crystal  symmetry  method  remark  result
tetragonal Au5HI4  No. 139  rVV10  -  volume of the conventional unit cell 637.5 Å³; number of formula units Z 2
rhombohedral NaFeS2  No. 146  r2SCAN  -  volume of the conventional unit cell (hexagonal axes, Z = 9) 950.4 Å³
tetragonal PaCr4C4  No. 87  r2SCAN  -  volume of the conventional unit cell (Z = 2) 197.6 Å³
La6IrRhO14  C2/m  HSE06  doubtful  volume of the conventional unit cell (Z = 2) 635.3 Å³; volume per atom 14.44 Å³